Calculated properties

Q: What does r2SCAN+rVV10 give for trigonal BeRe2O8 (No. 164)?
A: The energy above hull (E_hull) is 35 meV atom⁻¹, the atomization energy per atom is 5.74 eV per atom, the mass density is 5.67 g/cm3 and the formation energy E_f calculated with spin–orbit coupling (SOC) is -1.850 eV per atom.

Q: What does r2SCAN+rVV10 give for triclinic C14H14O3S (No. 2)?
A: The energy above hull (E_hull) is 191 meV atom⁻¹, the atomization energy per atom is 4.95 eV per atom and the mass density is 1.49 g/cm3.

Task: estimate the r2SCAN+U result for monoclinic RbCr2F7 (No. 10).
Answer: energy above hull (E_hull) 46 meV atom⁻¹ and mass density 3.47 g/cm3

Q: What does r2SCAN+rVV10 give for tetragonal ordered NaI0.2Cl0.8 (No. 87)?
A: The energy above hull (E_hull) is 34 meV atom⁻¹, the atomization energy per atom is 3.22 eV per atom, the mass density is 2.66 g/cm3 and the formation energy E_f calculated with spin–orbit coupling (SOC) is -1.975 eV per atom.

Q: What does r2SCAN+rVV10 give for orthorhombic ZrGeTe3Se (No. 36)?
A: The energy above hull (E_hull) is 37 meV atom⁻¹, the atomization energy per atom is 4.04 eV per atom, the mass density is 5.97 g/cm3 and the formation energy E_f calculated with spin–orbit coupling (SOC) is -0.662 eV per atom.

Task: estimate the r2SCAN+U result for double perovskite Ca2CoWO6.
Answer: energy above hull (E_hull) 0.0 meV atom⁻¹ and mass density 5.97 g/cm3

Q: What does r2SCAN give for Ba2BiScO6 (Fm-3m)?
A: The energy above hull (E_hull) is 0.0 meV atom⁻¹, the atomization energy per atom is 5.42 eV per atom, the mass density is 7.04 g/cm3 and the formation energy E_f calculated with spin–orbit coupling (SOC) is -2.630 eV per atom.

Q: What does r2SCAN give for monoclinic Sr4CeHfO8 (No. 10)?
A: The energy above hull (E_hull) is 39 meV atom⁻¹, the atomization energy per atom is 6.23 eV per atom, the mass density is 6.06 g/cm3 and the formation energy E_f calculated with spin–orbit coupling (SOC) is -3.358 eV per atom.

Task: estimate the r2SCAN+rVV10 result for C10H14 (P21/c).
Answer: energy above hull (E_hull) 83 meV atom⁻¹, atomization energy per atom 4.68 eV per atom and mass density 1.11 g/cm3

Task: estimate the r2SCAN result for monoclinic LiSr2Fe2N3 (No. 15).
Answer: energy above hull (E_hull) 0.0 meV atom⁻¹, atomization energy per atom 4.31 eV per atom and mass density 4.56 g/cm3

Q: What does r2SCAN give for SrCaGe (Pnma)?
A: The energy above hull (E_hull) is 0.0 meV atom⁻¹, the atomization energy per atom is 3.31 eV per atom and the mass density is 3.63 g/cm3.

Task: estimate the r2SCAN+U result for orthorhombic KLuFeO3 (No. 63).
Answer: energy above hull (E_hull) 162 meV atom⁻¹ and mass density 5.33 g/cm3

Q: What does r2SCAN+U give for tetragonal CsMnF4 (No. 85)?
A: The energy above hull (E_hull) is 0.0 meV atom⁻¹ and the mass density is 4.35 g/cm3.

Task: estimate the r2SCAN+rVV10 result for monoclinic Na2SiSe4 (No. 12).
Answer: energy above hull (E_hull) 68 meV atom⁻¹, atomization energy per atom 3.35 eV per atom and mass density 3.52 g/cm3

Task: estimate the r2SCAN+rVV10 result for triclinic C8H12Cd2O11 (No. 2).
Answer: energy above hull (E_hull) 87 meV atom⁻¹, atomization energy per atom 4.64 eV per atom and mass density 2.85 g/cm3

Q: What does r2SCAN+U+rVV10 give for TlFeCl3 (C2/c)?
A: The energy above hull (E_hull) is 19 meV atom⁻¹, the mass density is 4.97 g/cm3 and the formation energy E_f calculated with spin–orbit coupling (SOC) is -1.172 eV per atom.